PET-OMat-S (machine-learned potential) predicts that rhombohedral Al₂SbAs (R3m) has a unit cell volume (hexagonal axes) of 321.8 Å³ and a number of formula units Z of 3.
r²SCAN+rVV10 gives monoclinic MgGeI₄ (P2₁/m) a unit cell volume of 419.4 Å³ and a number of formula units Z of 2.
PET-OMAD-S (machine-learned potential) predicts that tetragonal TaNbC₂ (P4/nmm) has a unit cell volume of 87.89 Å³ and a number of atoms in the cell of 8.
PBEsol gives monoclinic Cd₃S₂Te (Cc) (remark: doubtful: it relaxed to a cell whose proportions differ from the given one's by over 8%) a unit cell volume (Z = 4) of 663.7 Å³.
LDA gives orthorhombic Nb₈C₃N₃ (C222) a unit cell volume of 331.9 Å³, a number of atoms in the cell of 28 and a volume per atom of 11.85 Å³.
r2SCAN gives CaAuP (F-43m) a unit cell volume of 264.4 Å³ and a number of formula units Z of 4.
Stillinger-Weber (force field) gives monoclinic Cd₂Zn₂SeS₂Te (Cm) a unit cell volume of 402.2 Å³ and a number of formula units Z of 2.
HSE06 gives Ta5NbIn2 (I4/mmm) a unit cell volume of 299.4 Å³ and a number of formula units Z of 2.
r2SCAN gives ScFeP (Pnma) a unit cell volume (Z = 4) of 173.4 Å³.
r2SCAN predicts that cubic SrSbO₃ (Pm3̄m) has a unit cell volume of 72.80 Å³, a number of formula units Z of 1 and a volume per atom of 14.56 Å³.
PBEsol predicts that rutile SnO₂ (P4₂/mnm) has a unit cell volume of 73.06 Å³ and a number of atoms in the cell of 6.
r2SCAN gives orthorhombic Ga₂Zn₃IrNi₆ (Pmmm) a unit cell volume of 142.1 Å³ and a number of formula units Z of 1.